Formula & Space group & Theory & Energy at which direct absorption first reaches 1 per micrometre [eV] & Calculated absorption threshold measured from the band-gap energy [eV] & Energy at which direct absorption first reaches 10 per micrometre [eV] & Direct-transition absorption coefficient α(589 nm) [per μm] & Limiting efficiency of a 0.5-micrometre-thick solar cell based on the direct absorption spectrum [%] \\
\hline
MgGaCrO$_{4}$ & P4$_{1}$22, no. 91 & r2SCAN+U shifted to the HSE06 gap & 5.02 & 0.24 & 6.03 & 0.00 & 0.0 \\
KLi$_{2}$BO$_{3}$ & Pnma, no. 62 & r2SCAN shifted to the HSE06 gap & 6.71 & 0.74 & 8.06 & 0.00 & 0.0 \\
Cs3PuO4(OH)2·3H2O & C2/c & r2SCAN shifted to the HSE06 gap & 4.14 & 0.31 & 4.21 & 0.00 & 0.0 \\
ordered Ba$_{0.8}$Ca$_{0.2}$Cl$_{2}$ & R$\bar{3}$m, no. 166 & r2SCAN+rVV10 shifted to the HSE06 gap & 6.93 & 0.48 & 7.33 & 0.00 & 0.0 \\
Li2CaNb2O7 & Imm2 & r2SCAN shifted to the HSE06 gap & 4.59 & 0.82 & 5.10 & 0.00 & 0.0 \\
C$_{5}$H$_{10}$N$_{2}$O$_{6}$ & P2$_{1}$, no. 4 & r2SCAN+rVV10 shifted to the HSE06 gap & 6.64 & 0.06 & 7.26 & 0.00 & 0.0 \\
Sr$_{2}$(PO$_{4}$)I & P2$_{1}$/c, no. 14 & r2SCAN shifted to the HSE06 gap & 5.43 & 0.06 & 6.16 & 0.00 & 0.0 \\
(H$_{3}$O)K(HSO$_{4}$)$_{2}$ & P2$_{1}$/c, no. 14 & r2SCAN shifted to the HSE06 gap & 8.87 & 1.33 & 9.75 & 0.00 & 0.0 \\
Tl$_{3}$SrMn$_{2}$Cl$_{9}$ & P$\bar{3}$m1, no. 164 & r2SCAN+U+rVV10 shifted to the HSE06 gap & 5.02 & 0.30 & 5.71 & 0.00 & 0.0 \\
rubidium potassium plutonium iodide (RbK2PuI6) & R3 & r2SCAN+rVV10 shifted to the HSE06 gap & 4.10 & 1.11 & 5.39 & 0.00 & 0.5 \\
RbNa$_{2}$NpO$_{5}$ & Immm, no. 71 & r2SCAN shifted to the HSE06 gap & 4.15 & 1.04 & 4.21 & 0.00 & 0.4 \\
TlCuInF$_{6}$ & Imma, no. 74 & r2SCAN shifted to the HSE06 gap & 4.42 & 0.24 & 4.50 & 0.00 & 0.0 \\